| crystal | space group | functional | result |
|---|---|---|---|
| Al3Co4Ge | P4/mmm | r2SCAN | unit cell volume 91.63 Å³; number of atoms in the cell 8; volume per atom 11.45 Å³ |
| YGa4AlAs6 | P3m1 | LDA | unit cell volume 283.9 Å³; number of formula units Z 1; volume per atom 23.66 Å³ |
| KBePO4 | Pna21 | r2SCAN | unit cell volume (Z = 4) 349.7 Å³; volume per atom 12.49 Å³ |
| ordered PbS0.5Se0.25Te0.25 | R3m | PET-OMat-S (machine-learned potential) | unit cell volume (hexagonal axes, 24 atoms) 713.9 Å³; volume per atom 29.75 Å³ |
| ScGeTaO6 | P42nm | r2SCAN | unit cell volume 198.6 Å³; number of atoms in the cell 18 |
| IrRuZrSc | F-43m | PET-OMAD-S (machine-learned potential) | unit cell volume 264.9 Å³; number of formula units Z 4; volume per atom 16.55 Å³ |
| ordered Ge0.75Si0.25 | P-4m2 | PET-OMat-S (machine-learned potential) | unit cell volume 183.1 Å³; number of atoms in the cell 8 |
| BiPbO2F | P21/m | PBEsol | unit cell volume 181.1 Å³; number of formula units Z 2 |